First-principles data

rhombohedral BaAgB9O15 [R3c, no. 161] was studied in DFT-r2SCAN, where its C11 equals 76.8 GPa, its C12 equals 41.4 GPa, its C13 equals 52.4 GPa, its C33 equals 110 GPa, its C44 equals 30.1 GPa and its C14 equals 14.9 GPa.

orthorhombic RuRh2Al8 [Immm, no. 71] was studied in DFT-r2SCAN, where its C11 equals 264 GPa, its C12 equals 89.0 GPa, its C13 equals 148 GPa, its C22 equals 206 GPa, its C23 equals 111 GPa and its C33 equals 202 GPa.

Within DFT-r2SCAN, orthorhombic TiCrMn [Imma, no. 74] is found to have a C44 of 91.4 GPa, a C55 of 63.7 GPa and a C66 of 76.6 GPa.

orthorhombic LaMg10Ag2 [Fmmm, no. 69] was studied in DFT-r2SCAN, where its C44 equals 43.5 GPa, its C55 equals 26.3 GPa and its C66 equals 17.1 GPa.

Ca3MgIn2 [Cmmm] was studied in DFT-r2SCAN, where its C44 equals 37.8 GPa, its C55 equals 37.5 GPa and its C66 equals 7.4 GPa.

Within DFT-r2SCAN, rhombohedral Y2Ni6SiB [R-3m, no. 166] is found to have a C11 of 210 GPa, a C12 of 110 GPa, a C13 of 129 GPa, a C33 of 207 GPa, a C44 of 71.1 GPa and a C14 of -25.7 GPa.

monoclinic sodium zinc phosphate (NaZnPO4) [P21/c, no. 14] was studied in DFT-r2SCAN, where its C11 equals 77.9 GPa, its C12 equals 34.1 GPa, its C13 equals 43.8 GPa, its C22 equals 64.4 GPa, its C23 equals 44.4 GPa and its C33 equals 97.2 GPa.

monoclinic Nb2VW2Mo4 [C2/m, no. 12] was studied in DFT-r2SCAN, where its C44 equals 89.4 GPa, its C55 equals 137 GPa, its C66 equals 73.6 GPa, its C15 equals -0.1 GPa, its C25 equals 0.4 GPa and its C35 equals 0.2 GPa.

tetragonal LaNiSi [I41md, no. 109] was studied in DFT-r2SCAN, where its C11 equals 141 GPa, its C12 equals 74.8 GPa, its C13 equals 71.7 GPa, its C33 equals 152 GPa, its C44 equals 29.4 GPa and its C66 equals 42.5 GPa.

monoclinic PdSe2O5 [C2/c, no. 15] was studied in r2SCAN+rVV10, where its C11 equals 61.0 GPa, its C12 equals 15.3 GPa, its C13 equals 7.7 GPa, its C22 equals 57.4 GPa, its C23 equals 24.0 GPa and its C33 equals 48.4 GPa.

monoclinic C12H10Co2O11S2 [C2/c, no. 15] was studied in r2SCAN+rVV10, where its C46 equals 3.0 GPa.

Within DFT-r2SCAN, monoclinic K3Pr(PO4)2 [P21/m, no. 11] is found to have a C11 of 90.1 GPa, a C12 of 28.7 GPa, a C13 of 34.7 GPa, a C22 of 102 GPa, a C23 of 34.6 GPa and a C33 of 139 GPa.